Simulation summary

Calculations on CaRh3SnGe (P-6m2, hexagonal) with DFT-PBEsol (remark: without LO-TO splitting) yield a highest Γ-point phonon frequency of 275 cm^-1.